Simulation summary

Task: estimate the DFT (PBEsol) result for Ca3CO (Pm-3m).
Answer: unit cell volume (Z = 1) 89.74 Å³

Q: What does r2SCAN+rVV10 give for Al2PbTe4 (P4/nbm)?
A: The unit cell volume (Z = 2) is 447.6 Å³.

Q: What does DFT (r2SCAN) give for AuPt2ZrHfYSb4 (I2_12_12_1)?
A: The unit cell volume is 878.4 Å³ and the number of atoms in the cell is 40.

Task: estimate the OFR2 result for Mo2VRh (P4/mmm).
Answer: unit cell volume (Z = 1) 57.61 Å³

Q: What does DFT (r2SCAN) give for AcSF (P4/nmm)?
A: The unit cell volume is 126.4 Å³ and the number of atoms in the cell is 6.

Task: estimate the DFT (r2SCAN) result for Gd2Cu2O5 (Pbam).
Answer: unit cell volume (Z = 4) 420.8 Å³

Q: What does DFT (r2SCAN) give for RhCoY2 (P4/mmm)?
A: The unit cell volume is 79.00 Å³ and the number of atoms in the cell is 4.

Q: What does DFT (PBEsol) give for Cu2AgZnLi10 (C2)?
A: The unit cell volume is 422.0 Å³ and the number of formula units Z is 2.